Calculated properties

HgGeS (Pmmn); r2SCAN+rVV10; nearest neighbours (Ge–S) 2.42 Å; nearest neighbours (Hg–Ge) 3.15 Å
r-BN (R3m), -3% uniaxial strain along [11-20]; rev-vdW-DF2; lowest optical phonon at the zone centre (negative if imaginary) 734.3 cm⁻¹
FrLiMoO4 (F-43m); r2SCAN+U; electrons per atom (filled shells, Mo 4d) 3.4; band centre from the valence band top (filled shells, Mo 4d) -3.06 eV; electrons per atom (filled shells, O 2p) 4.9; band centre from the valence band top (filled shells, O 2p) -1.42 eV
FeNiP (P4/nmm); r2SCAN + SOC; orbital moments (spins along c, Ni) 0.043 μB; orbital moments (spins along a, Ni) 0.030 μB
Ca5Mg4Rh4(100) surface (I4/m), Rh-terminated, with Mg beneath; DFT-r2SCAN; work function 3.50 eV
AgV2O6 (P-1); Boltzmann equation in r2SCAN+U (remark: without scattering by spins); ratio of the best direction's lattice thermal conductivity to the worst's at 300 K by the Boltzmann equation in r2SCAN+U 2.08; lattice thermal conductivity in r2SCAN+U at 300 K in the worst direction 3.57 W/(m K); mean lattice thermal conductivity at 300 K by the Boltzmann equation in r2SCAN+U 5.66 W/(m K)
La3YN4 (P2/c); DFT-r2SCAN (remark: has imaginary modes; without LO-TO splitting); highest zone-center phonon frequency 508 cm-1
Zr2CO(100) surface (Fd-3m); DFT-r2SCAN (remark: on (100), N next to Zr, H to C and Zr); barrier to splitting adsorbed NH3 in r2SCAN 0.81 eV; transition-state energy for splitting NH3 in r2SCAN -0.2 eV
Ta2Co3Al (Cmmm); DFT-r2SCAN; volume 13.1 Å³/atom
YMn8Fe4 (Immm), Zn at the Mn position (Zn_Mn) (14-fold site), 1 in 16; DFT-r2SCAN (remark: doubtful); density of states within about 0.4 eV of the Fermi level 0.798 states/eV per atom; spin polarisation near the Fermi level -28.94 %; net spin moment of the cell 46.92 μB; largest spin moment on one atom 3.945 μB
Gd2Hf2O5S2 (I4/mmm); DFT-r2SCAN; energy above hull 8 meV/atom; cohesive energy 7.10 eV/atom; density 7.37 g/cm³; formation energy with spin-orbit coupling -3.377 eV/atom
Pd5AgAu6 (Cmmm); DFT-r2SCAN; electrons per atom (filled shells, Pd 4d) 9.4; band centre from the Fermi level (filled shells, Pd 4d) -2.01 eV; electrons per atom (filled shells, Ag 4d) 9.9; band centre from the Fermi level (filled shells, Ag 4d) -4.26 eV; electrons per atom (filled shells, Au 5d) 9.7; band centre from the Fermi level (filled shells, Au 5d) -4.04 eV
Sc2MgZr2 (P-3m1); DFT-r2SCAN; elastic constant (C11) 115 GPa; elastic constant (C12) 44.2 GPa; elastic constant (C13) 30.7 GPa; elastic constant (C33) 137 GPa; elastic constant (C44) 31.5 GPa; elastic constant (C14) -10.9 GPa
ScCu2Au8 (C2/m); DFT-r2SCAN; interband ε2 (0.5 eV) 84; interband ε2 (0.75 eV) 49; interband ε2 (1 eV) 43; interband ε2 (1.25 eV) 38; interband ε2 (1.5 eV) 31; interband ε2 (2 eV) 17
Ge2O3F2 (P-1); DFT-r2SCAN; highest phonon frequency 966 cm-1; highest longitudinal phonon frequency at gamma 966 cm-1; mean phonon frequency 406 cm-1; Debye temperature of the mean phonon frequency 779 K; widest phonon gap 76 cm-1; zero point energy 75.5 meV/atom
Sc2CrCo3 (P63/mmc); DFT-r2SCAN; electrons per atom (filled shells, Sc 3d) 1.9; band centre from the Fermi level (filled shells, Sc 3d) -1.96 eV; electrons per atom (filled shells, Cr 3d) 5.1; band centre from the Fermi level (filled shells, Cr 3d) -2.04 eV; electrons per atom (filled shells, Co 3d) 7.8; band centre from the Fermi level (filled shells, Co 3d) -2.46 eV
Ag5SeF4 (I4/m); DFT-r2SCAN; wavelength (dip in reflectance) 740 nm; reflectance (dip in reflectance) 11 %
C13H9ClFNO (Cc); r2SCAN+rVV10 shifted to the HSE06 gap; refractive index at 589 nm (at 12° from c) 1.74; refractive index at 589 nm (along b) 1.79; refractive index at 589 nm (at 29° from a) 1.93
Sr2ZrPbO6 (I4/m); DFT-PBEsol (remark: doubtful); hole mass (harmonic mean over directions) 1.606 m_e
YNiPtGa (P63mc); DFT-r2SCAN; elastic constant (C11) 192 GPa; elastic constant (C12) 109 GPa; elastic constant (C13) 68.5 GPa; elastic constant (C33) 140 GPa; elastic constant (C44) 39.7 GPa
YInGe2 (P4/mmm); DFT-r2SCAN; field gradient Vzz (Ge) 12.9 ×10²¹ V/m²; field gradient's asymmetry (Ge) 0.22; quadrupole coupling size (Ge) 61.1 MHz; highest NQR line (Ge) 10.2 MHz
Ir4CoAl5 (P4/mmm), Fe at the Co position (Fe_Co), 1 in 4; DFT-r2SCAN (remark: doubtful); density of states within about 0.4 eV of the Fermi level 0.176 states/eV per atom; spin polarisation near the Fermi level 22.45 %; net spin moment of the cell 1.421 μB; largest spin moment on one atom 1.001 μB
CsMnO4 (Pnma); DFT-r2SCAN; static dielectric constant 5.7
ErBi2O4I (P4/mmm); DFT-r2SCAN; shear modulus 42.9 GPa; Young's modulus 108 GPa; Poisson ratio 0.26; density 8.82 g/cm³; hydrostatic bulk modulus 67.8 GPa; universal anisotropy index 1.3